Formula & Space group & Case & Functional & Remark & Result \\
\hline
zinc-blende indium phosphide & - & sulfur–vacancy defect pair (S$_\text{P}$–V$_\text{In}$) & r2SCAN & S_P–v_In(+1) can rearrange into a lower defect; S_P–v_In can rearrange into a lower defect; v_In(0) can rearrange into a lower defect; the host may rearrange around v_In(0); v_In can rearrange into a lower defect & binding energy (positive if they attract) (S_P(+1) + v_In(0) → S_P–v_In(+1)) 0.47 eV \\
monoclinic HfO2 & P21/c & Al on Hf's site next to Ba on Hf's site & r2SCAN & the host may rearrange around Al_Hf–Ba_Hf(0); the host may rearrange around Ba_Hf(0) & binding energy (positive if they attract) (Al_Hf(0) + Ba_Hf(0) → Al_Hf–Ba_Hf(0)) 2.09 eV \\
m-zirconium dioxide & - & calcium–tantalum defect pair (Ca$_\text{Zr}$–Ta$_\text{Zr}$) & HSE06 & the host may rearrange around Ca_Zr–Ta_Zr(+1); the host may rearrange around Ca_Zr(0) & binding energy (positive if they attract) (Fermi level at the host's own trapped hole's level) 0.18 eV \\
fluorite calcium fluoride & - & lanthanum–vacancy defect pair (La$_\text{Ca}$–V$_\text{Ca}$) & HSE06 & the host may rearrange around La_Ca–v_Ca(+2); a lower state of La_Ca–v_Ca(+2) may be missing; the host may rearrange around v_Ca(+1); a lower state of v_Ca(+1) may be missing & binding energy (positive if they attract) (Fermi level at the host's own trapped hole's level) -0.09 eV \\
BN & F-43m & Mg on B's site next to a vacancy of N & HSE06 & v_N can rearrange into a lower defect & binding energy (positive if they attract) (Mg_B(0) + v_N(+2) → Mg_B–v_N(+2)) 3.74 eV; binding energy (positive if they attract) (Mg_B(-1) + v_N(+2) → Mg_B–v_N(+1)) 3.72 eV; binding energy (positive if they attract) (Mg_B(-1) + v_N(+1) → Mg_B–v_N(0)) 3.30 eV; binding energy (positive if they attract) (Mg_B(-1) + v_N(0) → Mg_B–v_N(-1)) 3.36 eV; binding energy (positive if they attract) (Mg_B(-1) + v_N(-1) → Mg_B–v_N(-2)) 2.37 eV \\
beta-silicon nitride & P6$_3$/m & silicon–silicon defect pair (Si$_\text{N}$–Si$_\text{N}$) & HSE06 & - & binding energy (positive if they attract) (Si_N(+1) + Si_N(+1) → Si_N–Si_N(+2)) -0.24 eV; binding energy (positive if they attract) (Si_N(-1) + Si_N(+1) → Si_N–Si_N(0)) 3.83 eV; binding energy (positive if they attract) (Si_N(-1) + Si_N(-1) → Si_N–Si_N(-2)) 0.36 eV \\
diamond cubic silicon & - & vacancy–fluorine defect pair (V$_\text{Si}$–F$_\text{i}$) & HSE06 & the host may rearrange around v_Si(-2) & binding energy (positive if they attract) (Fermi level at the conduction band's bottom) 1.93 eV \\
α-quartz silica & - & hafnium–fluorine defect pair (Hf$_\text{Si}$–F$_\text{i}$) & HSE06 & Hf_Si–F_i can rearrange into a lower defect; F_i can rearrange into a lower defect & binding energy (positive if they attract) (Hf_Si(0) + F_i(-1) → Hf_Si–F_i(-1)) 0.96 eV \\
zinc-blende GaAs & F-43m & Mg on Ga's site next to Si on As's site & HSE06 & - & binding energy (positive if they attract) (Mg_Ga(-1) + Si_As(-1) + 2 h⁺ → Mg_Ga–Si_As(0)) 0.06 eV; binding energy (positive if they attract) (Mg_Ga(-1) + Si_As(-1) + h⁺ → Mg_Ga–Si_As(-1)) -0.06 eV; binding energy (positive if they attract) (Mg_Ga(-1) + Si_As(-1) → Mg_Ga–Si_As(-2)) -0.86 eV \\
4H-silicon carbide & - & arsenic–silicon defect pair (As$_\text{Si}$–Si$_\text{C}$) & r2SCAN & As_Si–Si_C(+1) can rearrange into a lower defect; As_Si–Si_C can rearrange into a lower defect & binding energy (positive if they attract) (As_Si(+1) + Si_C(0) → As_Si–Si_C(+1)) 0.68 eV \\
β-gallium(III) oxide & - & iron–zinc defect pair (Fe$_\text{Ga}$–Zn$_\text{Ga}$) & r2SCAN & - & binding energy (positive if they attract) (Fe_Ga(+1) + Zn_Ga(+1) → Fe_Ga–Zn_Ga(+2)) 0.49 eV; binding energy (positive if they attract) (Fe_Ga(0) + Zn_Ga(+1) → Fe_Ga–Zn_Ga(+1)) 1.38 eV; binding energy (positive if they attract) (Fe_Ga(0) + Zn_Ga(0) → Fe_Ga–Zn_Ga(0)) 0.79 eV; binding energy (positive if they attract) (Fe_Ga(0) + Zn_Ga(-1) → Fe_Ga–Zn_Ga(-1)) 0.06 eV \\
wurtzite GaN & P63mc & B on Ga's site next to Sn on Ga's site & r2SCAN & - & binding energy (positive if they attract) (B_Ga(0) + Sn_Ga(+1) → B_Ga–Sn_Ga(+1)) 0.11 eV \\
InGaZnO$_4$ (IGZO) & P2/m & lithium–nitrogen defect pair (Li$_\text{Zn}$–N$_\text{O}$), long-range-ordered alloy & HSE06 & - & binding energy (positive if they attract) (Li_Zn(-1) + N_O(0) → Li_Zn–N_O(-1)) 0.04 eV; binding energy (positive if they attract) (Li_Zn(-1) + N_O(-1) → Li_Zn–N_O(-2)) -0.70 eV \\
rutile germania & - & vacancy–vacancy defect pair (V$_\text{Ge}$–V$_\text{O}$) & PBE0 & v_Ge–v_O can rearrange into a lower defect; v_Ge(-4) may not be converged; v_Ge can rearrange into a lower defect & binding energy (positive if they attract) (v_Ge(-4) + v_O(+2) → v_Ge–v_O(-2)) 4.53 eV \\
alpha-aluminum oxide & R-3c & zinc–vacancy defect pair (Zn$_\text{Al}$–V$_\text{Al}$) & HSE06 & Zn_Al–v_Al(+1) can rearrange into a lower defect; Zn_Al–v_Al can rearrange into a lower defect; the host may rearrange around v_Al(+1); v_Al can rearrange into a lower defect & binding energy (positive if they attract) (Zn_Al(0) + v_Al(+1) → Zn_Al–v_Al(+1)) 0.42 eV \\
zinc-blende ZnSe & - & chlorine–vacancy defect pair (Cl$_\text{Se}$–V$_\text{Zn}$) & HSE06 & - & binding energy (positive if they attract) (Cl_Se(+1) + v_Zn(-2) → Cl_Se–v_Zn(-1)) 1.32 eV \\
HfZrO4 & Pc & Al on Zr's site next to F on O's site, an ordered alloy & HSE06 & - & binding energy (positive if they attract) (Al_Zr(0) + F_O(+1) → Al_Zr–F_O(+1)) 0.19 eV; binding energy (positive if they attract) (Al_Zr(-1) + F_O(+1) → Al_Zr–F_O(0)) 0.56 eV; binding energy (positive if they attract) (Al_Zr(-1) + F_O(0) → Al_Zr–F_O(-1)) 0.42 eV; binding energy (positive if they attract) (Al_Zr(-1) + F_O(-1) → Al_Zr–F_O(-2)) 0.25 eV \\
hafnon (hafnium silicate) & - & silicon–silicon defect pair (Si$_\text{Hf}$–Si$_\text{Hf}$) & HSE06 & some electrons of Si_Hf–Si_Hf(-4) may be the host's own; Si_Hf–Si_Hf(-4) may not be converged & binding energy (positive if they attract) (Fermi level at the conduction band's bottom) 0.57 eV \\